Task: estimate the optB88-vdW result for Ge substituting for Bi (11-fold site) in a sheet of CuBi (1 in 16).
Answer: near-Fermi-level density of states (DOS, window half-width ≈ 0.4 eV) 0.339 states/eV per atom

Q: What does r²SCAN give for orthorhombic Sr-Mg-Al-Sn compound SrMgAl2Sn [No. 44]?
A: The bulk modulus B0 is 49 GPa.